DFT results

At the PBEsol level, nickel diselenide [No. 205] (in the NiP₂ lattice) shows an average distance from each atom to its closest neighbor of 2.226 Å and a mean Se-site bond distance (CN = 4) of 2.289 Å. According to PBEsol, Mo [Im-3m] (+1.6% biaxial strain in the (001) plane, other dimensions held) has an average distance from each atom to its closest neighbor of 2.739 Å, a min. Mo–1NN distance of 2.739 Å and a maximum distance from Mo to its first-shell neighbors of 2.739 Å. At the PBEsol level, the (010) surface of GeSi4C [Cm] (5.4 Å film) shows an average distance from each atom to its closest neighbor of 2.041 Å, a separation of the film's two opposite outermost atomic planes of 4.463 Å and a minimum atomic pair distance r_min of 1.808 Å. At the PBE level, the (10-10) surface of wurtzite CdS [P63mc] (14.6 Å film) shows an average distance from each atom to its closest neighbor of 2.523 Å, a separation of the film's two opposite outermost atomic planes of 12.51 Å and a minimum atomic pair distance r_min of 2.436 Å. At the r2SCAN level, Sm-type lithium (+2.25% shear, axes [112̄0] and [0001]) (remark: doubtful) shows an average distance from each atom to its closest neighbor of 3.079 Å, a min. Li–1NN distance of 3.079 Å and a maximum distance from Li to its first-shell neighbors of 3.138 Å. At the PBE+D3(BJ) level, a sheet of NiSe [P4/nmm] (2 layers) shows an average distance from each atom to its closest neighbor of 2.352 Å, a thickness d from the bottommost to the topmost atom of 8.181 Å and an average spacing between neighboring layers of 5.136 Å. At the PBEsol level, SnCdSSe [No. 160] (in the PbSnSSe lattice) shows an average distance from each atom to its closest neighbor of 2.762 Å and a mean Cd-site bond distance (CN = 6) of 2.913 Å. According to r2SCAN, CaC₆ [No. 221] (in the CaB₆ lattice) has an average distance from each atom to its closest neighbor of 1.536 Å and a mean C-site bond distance (CN = 5) of 1.869 Å.